Formula  Space group  Case  Method  Remark  Result
Mg<sub>2</sub>ZrO<sub>4</sub> (magnesium zirconium oxide)  No. 12  hole transport  HSE06 with spin–orbit coupling  -  peak τ-scaled power factor σS²/τ at 300 K under the constraint abs(S) ≥ 100 μV K⁻¹ 10 ×10¹⁰ W/(m K² s)
CaInMo2O8  I-4  -  r2SCAN+U  -  atomic volume 12 Å³ per atom
Sr<sub>2</sub>YbTaO<sub>6</sub> (strontium ytterbium tantalum oxide)  No. 14  -  DFT-r2SCAN  -  atomic volume 14 Å³ per atom
Sr<sub>2</sub>InTaO<sub>6</sub> (strontium indium tantalum oxide)  No. 14  V<sub>Sr</sub>  r2SCAN with HSE06 band edges  -  PL band width W(300 K) for electron capture by the -1 state 0.69 eV
NaGaCl<sub>4</sub> (sodium gallium chloride)  No. 19  -  r2SCAN+rVV10 and r2SCAN  signs depend on the cell's orientation  piezo constant e14 -0.01 C m⁻²; piezo constant e25 0.03 C m⁻²; piezo constant e36 0.12 C m⁻²
Pd5InGe  P4/mmm  -  DFT-r2SCAN  -  atomic volume 16 Å³ per atom
Co3RuNi4Si4  P-1  -  MACE-MPA-0 (machine-learned potential)  -  atomic volume 11 Å³ per atom
Ba2RuAlO6  Fm-3m  -  DFT-HSE06  not the ground state  lowest zone-centre optic mode frequency (negative when imaginary) 141.1 cm-1
Cd<sub>2</sub>MgS<sub>2</sub>Te(11-20) surface  No. 156  thickness t = 8.5 Å  DFT-HSE06  -  surface energy 0.3 J/m²
SrCuInS<sub>3</sub> (strontium copper indium sulfide)  No. 11  V<sub>Cu</sub>  DD-RSH-CAM  -  acceptor ionization energy (-/0) 0.60 eV; transition level ε(-/0) measured down from the CBM 1.73 eV
Sm3SbO3  C2/m  at 300 K  DFT-r2SCAN  -  median mean free path (MFP) of heat-conducting phonons 23 nm; median velocity of the phonons responsible for heat conduction 2.1 km/s; median relaxation time of heat-carrying phonons 10 ps
Nb<sub>3</sub>B<sub>3</sub>C  No. 63  dilute-limit Si incorporation  DFT-r2SCAN  it replaces B  enthalpy of solution at saturation 1.33 eV; solute-induced volume change 7.3 Å³ per solute atom
Ba<sub>4</sub>SnP (barium tin phosphide)  No. 15  -  DFT-r2SCAN  -  E<sub>form</sub> -0.8 eV/atom
Sr<sub>2</sub>IrInC (strontium iridium indium carbide)  No. 123  -  DFT-r2SCAN  -  number of 2p electrons per carbon atom in filled states 3.5; barycentre of the filled part of the C 2p band referenced to the Fermi energy -3.20 eV
ordered Mg<sub>0.75</sub>Hg<sub>0.25</sub>O  No. 65  hole transport  HSE06 with spin–orbit coupling  -  Seebeck coefficient at 600 K and a carrier concentration of 1e+18 cm⁻³ 690 uV/K; Seebeck coefficient at 600 K and a carrier concentration of 1e+19 cm⁻³ 491 uV/K; Seebeck coefficient at 600 K and a carrier concentration of 1e+20 cm⁻³ 294 uV/K; Seebeck coefficient at 600 K and a carrier concentration of 1e+21 cm⁻³ 113 uV/K
Al(111) on AlN(10−10) (wurtzite structure)  -  -  r2SCAN+rVV10  this method failed its lab check  interfacial cleavage energy 1.91 J/m²; adhesion energy W<sub>ad</sub> (capped at twice the metal's surface energy) 1.91 J/m²; angle of contact 31 °
CdLu2SiO6  R-3  -  DFT-r2SCAN  -  electron effective mass 0.40 m0
Li<sub>2</sub>AgAl intermetallic  No. 216  -  DFT-r2SCAN  metallic, and in good metals electrons carry most of the heat  electronic heat conductivity λ<sub>e</sub> at 300 K by the Wiedemann–Franz–Lorenz law 110 W/(m·K); Pugh's ductility index (B/G) 1.78; P-wave velocity V<sub>P</sub> 4.85 km/s; transverse speed of sound 2.75 km/s; average sound velocity 3.06 km/s; Debye temperature T<sub>D</sub> 366 K; κ<sub>min</sub> 0.93 W/(m·K)
BaSr<sub>2</sub>Ag<sub>6</sub> intermetallic  No. 191  -  DFT-r2SCAN  -  spectral extent of optical hyperbolicity 0.00 eV; interband ε<sub>2</sub> averaged over 800–2500 nm 20
C4H12I6O4Ta2  P-1  -  r2SCAN+D3(BJ)-ATM  -  atomic volume 17 Å³ per atom
Ni<sub>2</sub>CoIn<sub>2</sub> intermetallic  No. 156  -  DFT-PBEsol  -  theoretical density 8.793 g/cm³; average distance from each atom to its closest neighbor 2.457 Å; a-axis length 4.213 Å; unit-cell edge length c 4.986 Å; ⟨d<sub>NN</sub>⟩ (Co site, 11-fold coordination) 2.691 Å
SnAg<sub>2</sub>SiTe<sub>4</sub>  No. 42  temp. 300 K  r2SCAN+rVV10  -  frequency below which phonons contribute 50% of κ<sub>L</sub> 24 cm-1; frequency below which phonons contribute 90% of κ<sub>L</sub> 88 cm-1
NaZn(CO<sub>3</sub>)(OH)  No. 7  temp. 300 K  DFT-r2SCAN  -  κ<sub>L</sub> along c in a single 100 nm grain 1.3 W/(m·K)
In(NH3)3Cl3  P-1  -  r2SCAN+rVV10 shifted to the HSE06 gap  -  photon energy at which the direct absorption coefficient reaches 1 μm⁻¹ 5.65 eV; calculated absorption onset relative to the band gap 0.16 eV; photon energy at which the direct absorption coefficient reaches 10 μm⁻¹ 6.30 eV; absorption coefficient at 589 nm from direct transitions 0.00 per μm; ideal PCE at 0.5 μm absorber thickness (direct transitions only) 0.0 %
Er2S3  P21/m  -  DFT-r2SCAN  -  11 component of the elastic stiffness tensor in Voigt notation 136 GPa; 12 component of the elastic stiffness tensor in Voigt notation 38.1 GPa; 13 component of the elastic stiffness tensor in Voigt notation 62.9 GPa; 22 component of the elastic stiffness tensor in Voigt notation 141 GPa; 23 component of the elastic stiffness tensor in Voigt notation 49.9 GPa; 33 component of the elastic stiffness tensor in Voigt notation 147 GPa
PdSeO<sub>3</sub>  No. 11  Cl<sub>O</sub>, defect at 4f (0.3, 0.54, 0.29), referenced to the host's decomposition phases  r2SCAN+rVV10 with HSE06 band edges  further charges may be stable  defect formation energy ΔH<sub>D</sub>,q (q = +1, E<sub>F</sub> = E<sub>V</sub>) 0.82 eV; defect formation energy ΔH<sub>D</sub>,q (q = 0, E<sub>F</sub> = E<sub>V</sub>) 2.00 eV
Hg(IO3)2  P21  -  r2SCAN+rVV10 shifted to the HSE06 gap  -  photon energy at which the direct absorption coefficient reaches 1 μm⁻¹ 4.52 eV; calculated absorption onset relative to the band gap 0.24 eV; photon energy at which the direct absorption coefficient reaches 10 μm⁻¹ 4.74 eV; absorption coefficient at 589 nm from direct transitions 0.00 per μm; ideal PCE at 0.5 μm absorber thickness (direct transitions only) 0.0 %
Ca<sub>4</sub>Au<sub>3</sub>Sn intermetallic  No. 25  -  DFT-r2SCAN  -  bulk modulus B 49 GPa
Cu6SnWSe8  F-43m  Nb on W's site  r2SCAN with HSE06 band edges  -  acceptor ionization energy (-/0) 0.17 eV; transition level ε(-/0) measured down from the CBM 0.88 eV
amorphous Te<sub>0.39</sub>Ge<sub>0.38</sub>As<sub>0.23</sub>  -  -  r2SCAN+rVV10  a learned potential made the glass  harmonic heat capacity at 500 K 0.260 J g⁻¹ K⁻¹; harmonic heat capacity at 600 K 0.261 J g⁻¹ K⁻¹
In<sub>2</sub>GeSe<sub>4</sub>  No. 12  -  r2SCAN with spin–orbit coupling  The undoped crystal's own electrons and holes change the coefficient by 10 μV/K or more up to 10¹⁹ per cm³ at 600 K and up to 10²⁰ at 900 K, and the second set's often at heavier doping and lower temperature too. Those values, of which some even have their sign reversed, hang on the gap, and on giving electrons and holes the same relaxation time. r2SCAN usually makes a gap too narrow. HSE06 gives these bands a gap of 0.56 eV  electrical conductivity divided by relaxation time (undoped, third-best conducting axis, 300 K) 0.0060 ×10¹⁸ per Ω m s; electrical conductivity divided by relaxation time (undoped, third-best conducting axis, 600 K) 0.29 ×10¹⁸ per Ω m s; electrical conductivity divided by relaxation time (undoped, third-best conducting axis, 900 K) 1.4 ×10¹⁸ per Ω m s
Mg3Ga2Se6  R3  at 300 K  r2SCAN+rVV10  -  lattice thermal conductivity along the a axis 4.1 W/(m·K); b-direction phonon thermal conductivity k<sub>ph</sub> 4.1 W/(m·K); lattice part of the thermal conductivity along c 4.5 W/(m·K)